Computed values

crystal & symmetry & method & result \\
\hline
rhombohedral Pb$_{2}$ZnSnTe$_{4}$ & R$\bar{3}$m, #166 & HSE06 & unit cell volume (hexagonal axes) 745.0 Å³; number of atoms in the cell 24 \\
orthorhombic Fr$_{2}$SnBi$_{2}$ & Ibam, #72 & r2SCAN+rVV10 & unit cell volume 1008 Å³; number of atoms in the cell 20 \\
rhombohedral Mg$_{3}$ZnSi$_{3}$As$_{6}$Se & R3, #146 & r2SCANh & unit cell volume (hexagonal axes) 972.3 Å³; number of atoms in the cell 42; volume per atom 23.15 Å³ \\
trigonal CuGaSe$_{2}$ & P3m1, #156 & PBEsol & unit cell volume (4 atoms) 86.93 Å³ \\
orthorhombic Ni$_{6}$GeSi$_{5}$ & Pmm2, #25 & PBEsol & unit cell volume 139.0 Å³; number of formula units Z 1; volume per atom 11.58 Å³ \\
orthorhombic ordered W$_{0.5}$Mo$_{0.5}$Se$_{0.5}$Te$_{1.5}$ & Imm2, #44 & rev-vdW-DF2 & unit cell volume 581.5 Å³; number of atoms in the cell 24; volume per atom 24.23 Å³ \\
SnTiO3 & I4/m & PBEsol & unit cell volume 563.0 Å³; number of formula units Z 8; volume per atom 14.07 Å³ \\
tetragonal MgHfBi & P4/nmm, #129 & r2SCAN & unit cell volume 143.3 Å³; number of formula units Z 2 \\
trigonal SrMg$_{2}$SbBi & P3m1, #156 & r2SCAN & unit cell volume 156.1 Å³; number of atoms in the cell 5; volume per atom 31.22 Å³ \\
tetragonal CsGe$_{8}$Nb$_{32}$Te$_{32}$ & P4/m, #83 & r2SCAN+rVV10 & unit cell volume (Z = 1) 2135 Å³; volume per atom 29.25 Å³ \\
Cr3Si-type Mo$_{3}$Al & - & LDA & unit cell volume 117.5 Å³; number of formula units Z 2 \\
monoclinic KSc$_{5}$Se$_{8}$ & C2/m, #12 & r2SCAN+rVV10 & unit cell volume 705.0 Å³; number of formula units Z 2; volume per atom 25.18 Å³ \\
triclinic FeN$_{4}$ & P$\bar{1}$, #2 & MACE-MPA-0 (machine-learned potential) & unit cell volume 36.70 Å³; number of atoms in the cell 5; volume per atom 7.341 Å³ \\
orthorhombic CaSc$_{2}$O$_{4}$ & Pnma, #62 & HSE06 & unit cell volume 328.4 Å³; number of formula units Z 4 \\
orthorhombic TaPtGa & Cmcm, #63 & r2SCAN & unit cell volume 374.6 Å³; number of formula units Z 8 \\
CaLa2Au3 & P4/mmm & r2SCAN & unit cell volume (Z = 1) 155.4 Å³ \\
trigonal In$_{2}$Al$_{4}$NAs$_{5}$ & P3m1, #156 & PBEsol & unit cell volume 267.9 Å³; number of atoms in the cell 12 \\
LaYGa2 & P4/mmm & PET-OMat-S (machine-learned potential) & unit cell volume 99.12 Å³; number of formula units Z 1 \\
Li2Si3B2O10 & P3121 & r2SCAN & unit cell volume (Z = 3) 528.9 Å³; volume per atom 10.37 Å³ \\
tetragonal Ag$_{2}$AuGe$_{2}$Si$_{3}$P$_{6}$ & I$\bar{4}$2m, #121 & r2SCAN & unit cell volume (56 atoms) 1060 Å³ \\
rock-salt MgS & Fm$\bar{3}$m, #225 & PBEsol & unit cell volume (Z = 4) 138.8 Å³ \\
tetragonal BeCd$_{3}$S$_{4}$ & I$\bar{4}$2m, #121 & r2SCAN & unit cell volume (Z = 2) 353.7 Å³; volume per atom 22.11 Å³ \\
stetindite (CeSiO$_{4}$) & - & MACE-MPA-0 (machine-learned potential) & unit cell volume (Z = 4) 313.1 Å³ \\
SrY6TcSi8O28 & P1 & r2SCAN & unit cell volume 564.5 Å³; number of atoms in the cell 44; volume per atom 12.83 Å³ \\
SrGe(PO4)2 & C2/m & r2SCAN & unit cell volume 292.8 Å³; number of formula units Z 2; volume per atom 12.20 Å³ \\
triclinic KSbSe$_{2}$ & P$\bar{1}$, #2 & r2SCAN0 & unit cell volume (Z = 4) 500.5 Å³; volume per atom 31.28 Å³ \\
tetragonal ZnI$_{2}$ & I$\bar{4}$2d, #122 & r2SCAN+rVV10 & unit cell volume 433.1 Å³; number of atoms in the cell 12 \\
trigonal MoMnGaC & P$\bar{3}$m1, #164 & PBEsol & unit cell volume (Z = 2) 95.39 Å³ \\
Y2InGaO6 & R3 & MACE-MPA-0 (machine-learned potential) & unit cell volume (hexagonal axes) 395.9 Å³; number of atoms in the cell 30 \\
monoclinic InAl$_{2}$As$_{3}$ & Cc, #9 & r2SCAN & unit cell volume 589.2 Å³; number of atoms in the cell 24 \\
monoclinic PO$_{2}$ & P2$_{1}$/m, #11 & r2SCAN+rVV10 & unit cell volume (Z = 4) 144.6 Å³ \\
hexagonal NbCrSi & P$\bar{6}$2m, #189 & PBEsol & unit cell volume 123.0 Å³; number of atoms in the cell 9 \\